We ran r2SCAN on Hf2Zr3Se4Te6 [Cm] (remark: doubtful: it includes the strain energy of another functional's geometry) and found that its formation enthalpy is -1.2 eV atom⁻¹.
When monoclinic TiNbZn [C2/m] is calculated with r2SCAN, the net magnetization is 0.0 μB per atom.
We ran r2SCAN + spin-orbit coupling on rhombohedral Hf3Fe8Ga [R3m] and found that its spin-only magnetisation is 1.07 T.
We ran r2SCAN+rVV10 on monoclinic SrTeBr6 [C2/m] and found that its Te–Br nearest-neighbor distance is 2.69 Å and its Sr–Br nearest-neighbor distance is 3.03 Å.